Simulation summary

With r²SCAN, we obtain for FeMo₅V₆ in No. 71 a magnetisation of 0.034 T and a spin polarisation at Fermi level of 12 %.
Calculations on BiIrTe in P213 with r2SCAN+SOC (remark: The undoped crystal's own electrons and holes change the coefficient by 10 μV/K or more up to 10¹⁸ per cm³ at 600 K and up to 10¹⁹ at 900 K, and the second set's often at heavier doping and lower temperature too. Those values hang on the gap, and on giving electrons and holes the same relaxation time. r2SCAN usually makes a gap too narrow. HSE06 gives these bands a gap of 0.86 eV) yield a undoped conductivity over relaxation time (300 K) of 8.4e-05 ×10¹⁸ per Ω m s, a undoped conductivity over relaxation time (600 K) of 0.059 ×10¹⁸ per Ω m s and a undoped conductivity over relaxation time (900 K) of 0.68 ×10¹⁸ per Ω m s.
With r2SCAN+U, we obtain for Ra2La3Cu2AmO10 in Amm2 a computed least direct gap of 0.57 eV.
With r²SCAN, we obtain for Mg₂O₆TeZn in No. 146 a highest polar longitudinal frequency of 749 cm-1.
With r²SCAN, we obtain for Sc3TcGa2 in Cmmm a magnetic moment of 0.00 μB/atom.
With r2SCAN+rVV10, we obtain for Fr2KGdBr6 in Fm-3m an energy above hull of 9 meV/atom, a density of 4.63 g/cm³ and a formation energy with spin-orbit coupling of -2.078 eV/atom.
Calculations on Ga₃PdPt₄Sr₂ in No. 115 with r²SCAN yield a states at the Fermi level per eV per atom of its element (Sr 4d) of 0.37, a states at the Fermi level per eV per atom of its element (Pd 4d) of 0.43, a states at the Fermi level per eV per atom of its element (Pt 5d) of 0.22, a states at the Fermi level per eV per atom of its element (Ga 4s) of 0.085 and a states at the Fermi level per eV per atom of its element (Ga 4p) of 0.42.
With PET-MAD-S 1.6+D3(BJ) (machine-learned potential), we obtain for KO₂Rb in No. 15 (+1.5% strain applied along the [001] axis) a lowest optical phonon at the zone centre (negative if imaginary) of 65.24 cm⁻¹.
Calculations on As₂NpSr in No. 166 with r2SCAN+rVV10 yield a states at the Fermi level per eV per atom of its element (Sr 4d) of 0.083, a states at the Fermi level per eV per atom of its element (Np 6d) of 0.14, a states at the Fermi level per eV per atom of its element (Np 5f) of 0.78, a states at the Fermi level per eV per atom of its element (As 4s) of 0.007 and a states at the Fermi level per eV per atom of its element (As 4p) of 0.12.
With r²SCAN, we obtain for Pt₉Sc₂Ti in No. 123 a field gradient Vzz (Sc) of 0.20 ×10²¹ V/m², a field gradient's asymmetry (Sc) of 0.00, a quadrupole coupling size (Sc) of 1.04 MHz, a highest NQR line (Sc) of 0.222 MHz, a field gradient Vzz (Ti) of -0.50 ×10²¹ V/m² and a field gradient's asymmetry (Ti) of 0.00.
Calculations on Br₆CaCsDy in No. 163 with r2SCAN+rVV10 yield a nearest neighbours (Dy–Br) of 2.79 Å, a nearest neighbours (Ca–Br) of 2.88 Å and a nearest neighbours (Cs–Br) of 3.56 Å.
Calculations on La₂PdPt₃Sb₄ in No. 115 with r²SCAN yield a resistivity times mean free path along worst axis of 49.8 ×10⁻¹⁶ Ω m².
With r²SCAN, we obtain for BiCaCsF₆ in No. 74 a formation energy of -3.17 eV/atom.
Calculations on Hᵢ in Bi₃GaS₆ in No. 36 (in the growth limit that most favours this defect) with r2SCAN+rVV10 with HSE06 band edges yield a formation energy with Fermi level in mid gap of 0.61 eV.
With MACE-MPA-0+D3(BJ) (machine-learned potential), we obtain for Cl₄O₃SU₂ in No. 160 a formation energy of -2.15 eV/atom.
Calculations on Cd₂ClP₃ in No. 15 with r²SCAN yield an elastic constant (C46) of -5.3 GPa.
Calculations on Nb_Ta in tantalum pentoxide in No. 8 (2a (0.48, 0, 0.45)) with r2SCAN with HSE06 band edges (remark: further charges may be stable) yield a unpaired electrons (charge 0) of 0.00 and a unpaired electrons (charge -1) of 1.
With r2SCAN+rVV10, we obtain for C₂₄H₃₀S₂Se₄ in No. 2 an electrons per atom (filled shells, S 3p) of 3.9 and a band centre from the valence band top (filled shells, S 3p) of -4.98 eV.
With r²SCAN, we obtain for MgAgSb in F-43m a formation energy of -0.25 eV/atom.
Calculations on Al2WO6 in P-31m (at 300 K) with r²SCAN yield a lattice thermal conductivity (a) of 21 W/(m K), a lattice thermal conductivity (b) of 21 W/(m K) and a lattice thermal conductivity (c) of 26 W/(m K).
With r²SCAN, we obtain for ruthenium-99 Mössbauer spectra of LaRu₃Si₂ in No. 191 an isomer shift against Ru metal (Ru) of -0.42 mm/s, a quadrupole coupling (Ru) of 0.58 mm/s, a field gradient Vzz (Ru) of 7.49 ×10²¹ V/m² and a field gradient's asymmetry (Ru) of 0.82.
With HSE, we obtain for Au2HgSiSSe3 in Cm (on the lattice of Ag2HgSiSSe3) a computed smallest direct gap of 1.302 eV.
Calculations on Al₃RhSi₂Zr₃ in No. 189 with r²SCAN yield a permittivity at 633 nm (ε1) of 2.2 and a permittivity at 633 nm (ε2) of 25.
With HSE12s, we obtain for BaCuGaPd in No. 160 a density of states within about 0.2 eV of the Fermi level of 0.595 states/eV per atom and a mean Fermi velocity of 5.473 10⁵ m/s.